compound & space group & theory & result \\
\hline
BeCd2S3 & P-3m1 & MACE-MPA-0+D3(BJ) (machine-learned potential) & volume of the unit cell (6 atoms) 103.4 Å³ \\
CaAgAs & P4/nmm & r²SCAN & conventional cell volume 131.4 Å³; number of atoms in the cell 6 \\
pyrite FeS2 & Pa-3 & r2SCANh & unit cell volume (Z = 4) 158.8 Å³ \\
Rh7Pt2 & P-31m & rev-vdW-DF2 & conventional cell volume (9 atoms) 127.5 Å³; volume per atom 14.17 Å³ \\
LaCu2In4 & Pnma & r²SCAN & volume of the conventional unit cell (Z = 4) 605.1 Å³ \\
ZrTaNb2Ge2 & P4mm & PET-OMat-S (machine-learned potential) & cell volume (Z = 1) 108.4 Å³ \\
Zr3Hf3Ge2P & P-62m & GGA-PBEsol & cell volume V (9 atoms) 168.5 Å³; volume per atom 18.73 Å³ \\
GaAlN2 & P3m1 & optB88-vdW & cell volume V 44.92 Å³; number of formula units Z 1 \\
LuAgSe2 & I4_1md & r2SCAN+rVV10 & unit cell volume (Z = 4) 374.1 Å³; volume per atom 23.38 Å³ \\
CaGaSnH & P3m1 & GGA-PBEsol & unit cell volume (Z = 1) 78.38 Å³ \\
AgCd2AlS4 & I-42m & PET-OMat-S (machine-learned potential) & conventional cell volume 381.3 Å³; number of atoms in the cell 16 \\
PtPdSi2 & Pm & GGA-PBEsol & unit cell volume 235.6 Å³; number of atoms in the cell 16 \\
SrAg5 & P6/mmm & r²SCAN & cell volume V 130.0 Å³; number of atoms in the cell 6; volume per atom 21.66 Å³ \\
Na2BeCl4 (sodium tetrachloroberyllate) & Cmcm & GGA-PBE & volume of the unit cell (28 atoms) 675.6 Å³; volume per atom 24.13 Å³ \\
Ti2ReTc5 & R-3m & r²SCAN & volume of the conventional unit cell (hexagonal axes) 349.7 Å³; number of atoms in the cell 24 \\
Ta3NbPt & Cm & PET-OMat-S (machine-learned potential) & conventional cell volume (Z = 2) 175.8 Å³ \\
LiGe & P2/m & r²SCAN & cell volume (Z = 3) 93.36 Å³ \\
NaCl-type thallium bromide & - & r2SCAN+rVV10 & unit cell volume 287.8 Å³; number of formula units Z 4; volume per atom 35.97 Å³ \\
InGa3N4 & P-4m2 & PET-OMat-S+D3(BJ) (machine-learned potential) & unit cell volume (8 atoms) 99.91 Å³; volume per atom 12.49 Å³ \\
CaSc2Pd3 & P4/mmm & r²SCAN & cell volume (6 atoms) 115.0 Å³; volume per atom 19.16 Å³ \\
Ca3CoMnO6 & C2/c & r2SCAN+U+rVV10 & unit cell volume (Z = 4) 501.6 Å³; volume per atom 11.40 Å³ \\
Ba2PbTiO6 & P4mm & SevenNet-0 (machine-learned potential) & unit cell volume (10 atoms) 150.8 Å³; volume per atom 15.08 Å³ \\
Dy2FeRu3Si4 & C222 & GGA-PBEsol & cell volume V (20 atoms) 316.3 Å³; volume per atom 15.82 Å³ \\
K2GeCl6 & I4/m & r²SCAN & conventional cell volume 466.9 Å³; number of formula units Z 2; volume per atom 25.94 Å³ \\
InGa5Sb6 & P3m1 & r²SCAN & unit cell volume 358.3 Å³; number of atoms in the cell 12 \\
α-strontium metatantalate & - & vdW-DF3-opt2 & volume of the conventional unit cell (Z = 4) 474.8 Å³ \\
FePd4Au & Pmmm & PET-OMat-S (machine-learned potential) & cell volume V 91.86 Å³; number of formula units Z 1; volume per atom 15.31 Å³ \\
TiBr4 & Pa-3 & r2SCAN+D4 & unit cell volume (Z = 8) 1417 Å³; volume per atom 35.42 Å³ \\
MgCdSi2P4 & Pc & r²SCAN & conventional cell volume 338.4 Å³; number of formula units Z 2; volume per atom 21.15 Å³ \\
pyrochlore lutetium hafnate & - & MACE-MPA-0 (machine-learned potential) & unit cell volume 1118 Å³; number of formula units Z 8 \\
CaMgBi & I4/mmm & r²SCAN & volume of the conventional unit cell 338.5 Å³; number of formula units Z 4 \\
In3AlP2Sb2 & Pm & r²SCAN & cell volume V (16 atoms) 460.7 Å³ \\